Simulation summary

DFT-HSE06 gives MgRhF6 (R-3) a net magnetic moment of 1.00 μB/formula unit.

r2SCAN+rVV10 gives monoclinic HgZn₃Te₄ (Pm, no. 6) a total moment μ_tot of 0.00 μB per formula unit.

DFT-r2SCAN gives orthorhombic Ir₂Si (Pnma, no. 62) a net moment m per formula unit of 0.00 Bohr magnetons.

DFT-r2SCAN gives Pu2AlSi2 (Immm) (remark: the magnetic order is undecided) a magnetic moment of 10.98 μB/formula unit.

DFT-HSE06 gives β-Bi₂O₃ a total magnetic moment of 0.00 μB/formula unit.

DFT-r2SCAN predicts that orthorhombic Re₄CoIr (Amm2, no. 38) has a net magnetic moment of 0.00 μB/formula unit.

PBEsol+SOC predicts that zircon DyVO₄ (remark: other calculations of this phase find no net moment) has a total moment μ_tot of 4.91 μB per formula unit.

DFT-r2SCAN predicts that Ta5WC4 (P63/mmc) has a magnetic moment of 0.00 μB per formula unit.

r2SCAN+rVV10 predicts that TiSiS (P4/nmm) has a magnetic moment of 0.00 μB/formula unit.

DFT-r2SCAN gives orthorhombic SrMgF₄ (Cmc2₁, no. 36) a net magnetic moment of 0.00 μB per formula unit.

r2SCAN+rVV10 predicts that Ge2SiO4(BO3) (P2) has a net moment of 0.00 μB/formula unit.

r2SCAN+rVV10 gives tetragonal Cs₂InNbS₄ (I4̄2m, no. 121) a total magnetic moment of 0.00 μB/formula unit.